YNiAl4Si2 (space group R-3m) was studied in r²SCAN, where its cell volume per atom equals 18.1 Å3/atom. MgPtTeO6 (space group P42nm) was studied in r²SCAN, where its average volume of magnesium atoms by Bader partitioning equals 4.4 Å^3, its average volume of platinum atoms by Bader partitioning equals 12.4 Å^3, its average volume of tellurium atoms by Bader partitioning equals 8.8 Å^3 and its average volume of oxygen atoms by Bader partitioning equals 12.0 Å^3. The (110) surface of Mn$_2$Fe$_3$GeSi$_2$ (space group Cmcm) was studied in r²SCAN, where its vacuum work function equals 4.95 eV. a-In$_2$O$_3$ was studied in r2SCAN+rVV10 (remark: a learned potential made the glass), where its mass density equals 6.86 g/cm3.